Calculated properties

KPrS2 (space group R-3m); r2SCAN and r2SCAN+rVV10; static permittivity 12.1
rock salt vanadium(IV) carbide (space group Fm$\bar{3}$m), applied [110]–[001] shear of +2.25%; GFN1-xTB (tight binding); lowest optical phonon at the zone centre (negative if imaginary) 424.3 cm⁻¹
tetragonal CaNiGa$_3$Ge (space group I4mm); r2SCAN meta-GGA; interband ε2 (3 eV) 17; interband ε2 (5 eV) 6.9
(021)-oriented orthorhombic Er$_5$Ni$_3$Al$_3$Ge$_4$ surface (space group Pmmn), treated as non-magnetic; r2SCAN meta-GGA; surface energy 1.47 J/m2
trigonal Hf$_4$Al$_2$CN (space group P$\bar{3}$m1); PET-MAD-S 1.6 (machine-learned potential); shear modulus (Hill average) 115.8 GPa; Young's modulus (Hill average) 272.8 GPa; elastic constant C11 291.0 GPa; elastic constant C12 52.11 GPa; elastic constant C13 77.04 GPa; elastic constant C33 273.3 GPa
orthorhombic V$_5$P$_2$N (space group Pbam); r2SCAN meta-GGA; width of hyperbolic range 0.00 eV; mean interband ε2 from 800 to 2500 nm 60
Bi2Sb2S3Se3 (space group Pmc21), sheet, 2 layers; r2SCAN+D3(BJ)+SOC; cleavage energy 0.51 J/m2
rock salt gallium monotelluride (space group Fm$\bar{3}$m); r2SCAN meta-GGA; plasma frequency 7.64 eV; rms Fermi velocity 12.4 ×10⁵ m/s; resistivity times mean free path 10.5 ×10⁻¹⁶ Ω m²
Pr2O2(CO3) (space group Cmcm); r2SCAN shifted to the HSE06 gap; refractive index at 589 nm (along a) 1.83; refractive index at 589 nm (along b) 1.92; refractive index at 589 nm (along c) 1.90
Ni5Cu2Be5Zn2 (space group P4/mmm); anisotropic Eliashberg theory in r2SCAN; superconducting temperature by anisotropic Eliashberg theory in r2SCAN 0.0 K
monoclinic AgBiAuSe$_3$ (space group P2$_1$/m); r2SCAN+rVV10; colour CIELAB (L*) 71; colour CIELAB (a*) -2; colour CIELAB (b*) -8; colour CIELAB (C*) 8
C3H6F3O3SSe2 (space group P-1); r2SCAN+rVV10; hole mass (along b) 0.80 m_e; hole mass (at 10° from the normal to the bc plane) 9.7 m_e